First-principles data

With r2SCAN+SOC, we obtain for trigonal CaGe₂ (P-3m1, No. 164) (remark: The undoped crystal's own electrons and holes change the coefficient by 10 μV/K or more up to 10²⁰ per cm³ at 300 K, up to 10²⁰ at 600 K and up to 10²⁰ at 900 K, and the second set's often at heavier doping and lower temperature too. Those values, of which some even have their sign reversed, hang on the overlap, and on giving electrons and holes the same relaxation time. r2SCAN can close a real gap. HSE06 gives these bands no gap) a undoped Seebeck coefficient (a, 300 K) of -37 μV/K, a undoped Seebeck coefficient (a, 600 K) of -64 μV/K and a undoped Seebeck coefficient (a, 900 K) of -81 μV/K.

Calculations on tetragonal Rh₂BaGe₂ (I4/mmm, No. 139) with HSE06+SOC yield a undoped Seebeck coefficient (a, 300 K) of -2 μV/K, a undoped Seebeck coefficient (a, 600 K) of -5 μV/K, a undoped Seebeck coefficient (a, 900 K) of -9 μV/K, a undoped Seebeck coefficient (c, 300 K) of 4 μV/K, a undoped Seebeck coefficient (c, 600 K) of 8 μV/K and a undoped Seebeck coefficient (c, 900 K) of 10 μV/K.

Calculations on monoclinic IrSbP (P2₁/c, No. 14) with r2SCAN+SOC (remark: The undoped crystal's own electrons and holes change the coefficient by 10 μV/K or more up to 10¹⁸ per cm³ at 900 K, and the second set's often at heavier doping and lower temperature too. Those values hang on the gap, and on giving electrons and holes the same relaxation time. r2SCAN usually makes a gap too narrow. HSE06 gives these bands a gap of 1.39 eV) yield a undoped Seebeck coefficient (best conducting, 600 K) of 598 μV/K, a undoped Seebeck coefficient (best conducting, 900 K) of 401 μV/K, a undoped Seebeck coefficient (second, 600 K) of 409 μV/K, a undoped Seebeck coefficient (second, 900 K) of 249 μV/K, a undoped Seebeck coefficient (third, 600 K) of 185 μV/K and a undoped Seebeck coefficient (third, 900 K) of 91 μV/K.

Calculations on Ag5(PO4)F2 (Amm2) with r2SCAN+SOC (remark: The undoped crystal's own electrons and holes change the coefficient by 10 μV/K or more up to 10¹⁸ per cm³ at 300 K, up to 10¹⁹ at 600 K and up to 10²⁰ at 900 K, and the second set's often at heavier doping and lower temperature too. Those values, of which some even have their sign reversed, hang on the gap, and on giving electrons and holes the same relaxation time. r2SCAN usually makes a gap too narrow. HSE06 gives these bands a gap of 1.47 eV) yield a undoped Seebeck coefficient (c, 300 K) of -392 μV/K, a undoped Seebeck coefficient (c, 600 K) of -219 μV/K and a undoped Seebeck coefficient (c, 900 K) of -172 μV/K.

With r2SCAN+SOC, we obtain for rhombohedral ordered Hg₀.₅Cd₀.₅Se₀.₅S₀.₅ (R3m, No. 160) (remark: The undoped crystal's own electrons and holes change the coefficient by 10 μV/K or more up to 10¹⁸ per cm³ at 300 K, up to 10¹⁹ at 600 K and up to 10²⁰ at 900 K, and the second set's often at heavier doping and lower temperature too. Those values, of which some even have their sign reversed, hang on the gap, and on giving electrons and holes the same relaxation time. r2SCAN usually makes a gap too narrow. HSE06 gives these bands a gap of 0.58 eV) a undoped Seebeck coefficient (300 K) of -194 μV/K, a undoped Seebeck coefficient (600 K) of -121 μV/K and a undoped Seebeck coefficient (900 K) of -98 μV/K.

With r2SCAN+SOC, we obtain for monoclinic SnZnAg₂Te₃S (Cm, No. 8) (remark: The undoped crystal's own electrons and holes change the coefficient by 10 μV/K or more up to 10¹⁹ per cm³ at 300 K, up to 10²⁰ at 600 K and up to 10²⁰ at 900 K, and the second set's often at heavier doping and lower temperature too. Those values, of which some even have their sign reversed, hang on the gap, and on giving electrons and holes the same relaxation time. r2SCAN usually makes a gap too narrow. HSE06 gives these bands a gap of 0.39 eV) a undoped Seebeck coefficient (300 K) of -35 μV/K, a undoped Seebeck coefficient (600 K) of -37 μV/K and a undoped Seebeck coefficient (900 K) of -32 μV/K.

Calculations on monoclinic Re₂BiO₆ (C2/c, No. 15) with HSE06+SOC yield a undoped Seebeck coefficient (300 K) of -11 μV/K, a undoped Seebeck coefficient (600 K) of -13 μV/K and a undoped Seebeck coefficient (900 K) of -8 μV/K.

With r2SCAN+SOC, we obtain for monoclinic PbAg₂O₂ (C2/c, No. 15) a undoped Seebeck coefficient (900 K) of -342 μV/K.

With r2SCAN+SOC, we obtain for tetragonal Sn₂PtFeNb₂ (I-42d, No. 122) (remark: The undoped crystal's own electrons and holes change the coefficient by 10 μV/K or more up to 10¹⁸ per cm³ at 600 K and up to 10¹⁹ at 900 K, and the second set's often at heavier doping and lower temperature too. Those values, of which some even have their sign reversed, hang on the gap, and on giving electrons and holes the same relaxation time. HSE06 gives these bands a gap of 1.08 eV) a undoped Seebeck coefficient (a, 600 K) of -295 μV/K, a undoped Seebeck coefficient (a, 900 K) of -168 μV/K, a undoped Seebeck coefficient (c, 600 K) of -646 μV/K and a undoped Seebeck coefficient (c, 900 K) of -434 μV/K.

Calculations on rhombohedral Bi₃CaO₆ (R-3, No. 148) with r2SCAN+SOC (remark: The undoped crystal's own electrons and holes change the coefficient by 10 μV/K or more up to 10²¹ per cm³ at 300 K, up to 10²¹ at 600 K and up to 10²¹ at 900 K, and the second set's often at heavier doping and lower temperature too. Those values hang on the overlap, and on giving electrons and holes the same relaxation time. r2SCAN can close a real gap. HSE06 gives these bands no gap) yield a undoped Seebeck coefficient (a, 300 K) of 13 μV/K, a undoped Seebeck coefficient (a, 600 K) of 25 μV/K, a undoped Seebeck coefficient (a, 900 K) of 34 μV/K, a undoped Seebeck coefficient (c, 300 K) of 10 μV/K, a undoped Seebeck coefficient (c, 600 K) of 15 μV/K and a undoped Seebeck coefficient (c, 900 K) of 18 μV/K.

Calculations on rhombohedral Sn₃Bi₂Se₆ (R-3m, No. 166) with HSE06+SOC yield a undoped Seebeck coefficient (300 K) of 114 μV/K, a undoped Seebeck coefficient (600 K) of 120 μV/K and a undoped Seebeck coefficient (900 K) of 95 μV/K.

Calculations on monoclinic Al₂Sr₃Ge₄ (C2/m, No. 12) with HSE06+SOC yield a undoped Seebeck coefficient (third, 300 K) of -58 μV/K, a undoped Seebeck coefficient (third, 600 K) of -55 μV/K and a undoped Seebeck coefficient (third, 900 K) of -56 μV/K.

Calculations on tetragonal TiBaN₂ (P4/nmm, No. 129) with HSE06+SOC yield a undoped Seebeck coefficient (900 K) of -375 μV/K.

Calculations on monoclinic InMg₂AgSe₄ (Cm, No. 8) with HSE06+SOC yield a undoped Seebeck coefficient (600 K) of -613 μV/K and a undoped Seebeck coefficient (900 K) of -417 μV/K.

With HSE06+SOC, we obtain for tetragonal Sn₂PdFeNb₂ (I-42d, No. 122) a undoped Seebeck coefficient (600 K) of -114 μV/K and a undoped Seebeck coefficient (900 K) of -86 μV/K.

With r2SCAN+SOC, we obtain for tetragonal ordered ZnSn₀.₅Si₀.₅As₂ (I-4, No. 82) (remark: The undoped crystal's own electrons and holes change the coefficient by 10 μV/K or more up to 10¹⁸ per cm³ at 900 K, and the second set's often at heavier doping and lower temperature too. Those values hang on the gap, and on giving electrons and holes the same relaxation time. r2SCAN usually makes a gap too narrow. HSE06 gives these bands a gap of 1.31 eV) a undoped Seebeck coefficient (a, 600 K) of -531 μV/K, a undoped Seebeck coefficient (a, 900 K) of -322 μV/K, a undoped Seebeck coefficient (c, 600 K) of -432 μV/K and a undoped Seebeck coefficient (c, 900 K) of -228 μV/K.

Calculations on triclinic Na₂C₆O₄Br₂·4H₂O (P-1, No. 2) with r2SCAN+SOC yield a undoped Seebeck coefficient (900 K) of 798 μV/K.

Calculations on orthorhombic BiAuNa₂ (Cmcm, No. 63) with HSE06+SOC yield a undoped Seebeck coefficient (300 K) of 26 μV/K, a undoped Seebeck coefficient (600 K) of -22 μV/K and a undoped Seebeck coefficient (900 K) of -37 μV/K.

With r2SCAN+SOC, we obtain for monoclinic SnScAuTe₃ (P2₁/m, No. 11) (remark: The undoped crystal's own electrons and holes change the coefficient by 10 μV/K or more up to 10¹⁹ per cm³ at 600 K and up to 10²⁰ at 900 K, and the second set's often at heavier doping and lower temperature too. Those values hang on the gap, and on giving electrons and holes the same relaxation time. r2SCAN usually makes a gap too narrow. HSE06 gives these bands a gap of 0.54 eV) a undoped Seebeck coefficient (300 K) of 74 μV/K, a undoped Seebeck coefficient (600 K) of 62 μV/K and a undoped Seebeck coefficient (900 K) of 50 μV/K.

Calculations on rhombohedral Al₄C₃ (R-3m, No. 166) with r2SCAN+SOC yield a undoped Seebeck coefficient (a, 900 K) of -660 μV/K and a undoped Seebeck coefficient (c, 900 K) of -555 μV/K.

Calculations on hexagonal SnCuLa (P6₃/mmc, No. 194) with HSE06+SOC yield a undoped Seebeck coefficient (300 K) of -11 μV/K, a undoped Seebeck coefficient (600 K) of -19 μV/K and a undoped Seebeck coefficient (900 K) of -23 μV/K.

With r2SCAN+SOC, we obtain for Ba2PtO3 (Immm) (remark: The undoped crystal's own electrons and holes change the coefficient by 10 μV/K or more up to 10¹⁸ per cm³ at 300 K, up to 10²⁰ at 600 K and up to 10²⁰ at 900 K, and the second set's often at heavier doping and lower temperature too. Those values, of which some even have their sign reversed, hang on the gap, and on giving electrons and holes the same relaxation time. r2SCAN usually makes a gap too narrow. HSE06 gives these bands a gap of 1.71 eV) a undoped Seebeck coefficient (a, 300 K) of 479 μV/K, a undoped Seebeck coefficient (a, 600 K) of 203 μV/K, a undoped Seebeck coefficient (a, 900 K) of 115 μV/K, a undoped Seebeck coefficient (b, 300 K) of -510 μV/K, a undoped Seebeck coefficient (b, 600 K) of -314 μV/K and a undoped Seebeck coefficient (b, 900 K) of -240 μV/K.

Calculations on WMoS4 (P-6m2) with r2SCAN+SOC (remark: The undoped crystal's own electrons and holes change the coefficient by 10 μV/K or more up to 10¹⁸ per cm³ at 900 K, and the second set's often at heavier doping and lower temperature too. Those values hang on the gap, and on giving electrons and holes the same relaxation time. r2SCAN usually makes a gap too narrow. HSE06 gives these bands a gap of 1.34 eV) yield a undoped Seebeck coefficient (a, 600 K) of -143 μV/K, a undoped Seebeck coefficient (a, 900 K) of -68 μV/K and a undoped Seebeck coefficient (c, 600 K) of 239 μV/K.

Calculations on monoclinic AgGeSbO₅ (C2/c, No. 15) with r2SCAN+SOC (remark: The undoped crystal's own electrons and holes change the coefficient by 10 μV/K or more up to 10¹⁸ per cm³ at 600 K and up to 10²⁰ at 900 K, and the second set's often at heavier doping and lower temperature too. Those values, of which some even have their sign reversed, hang on the gap, and on giving electrons and holes the same relaxation time. r2SCAN usually makes a gap too narrow. HSE06 gives these bands a gap of 2.05 eV; The holes are so heavy that they may hop rather than move in bands, which the calculation assumes) yield a undoped Seebeck coefficient (best conducting, 600 K) of -660 μV/K, a undoped Seebeck coefficient (best conducting, 900 K) of -446 μV/K, a undoped Seebeck coefficient (second, 600 K) of -608 μV/K, a undoped Seebeck coefficient (second, 900 K) of -406 μV/K, a undoped Seebeck coefficient (third, 600 K) of -671 μV/K and a undoped Seebeck coefficient (third, 900 K) of -451 μV/K.